Calculated properties

A-type Eu2O3 [P-3m1] was studied in r²SCAN, where its net magnetization equals 2.40 μB per atom.